Crystal	Symmetry	experiment	Method	Result
palladium(II) sulfide (PdS)	P4_2/mmc, no. 131	PdS (P42/m): standard entropy = 46 J/(mol K) (298 K)	GGA-PBE	entropy at 298.15 K 57.38 J/(mol K)
YRhP	P63/mmc	-	PBEsol, quasi-harmonic to first order, at constant pressure, with the electrons' part, if any	isobaric heat capacity C_p at room temperature (PBEsol) 71.4 J/(mol K)